tetragonal BCuHg$_2$Te$_4$ (space group I$\bar{4}$) by r2SCAN+rVV10 => total magnetization per formula unit 0.00 μB
trigonal CsPd$_3$Tl$_2$ (space group P$\bar{3}$m1) by r2SCAN+rVV10 => total magnetization per formula unit 0.00 μB